When lillianite Bi₂Pb₃S₆ is calculated with vdW-DF-cx, the polycrystalline shear modulus G is 20.3 GPa, the orientation-averaged Young's modulus is 54.4 GPa, the ν (polycrystalline) is 0.338, the elastic stiffness coefficient c11 is 97.3 GPa, the elastic stiffness coefficient c12 is 43.8 GPa and the elastic stiffness coefficient c13 is 34.1 GPa.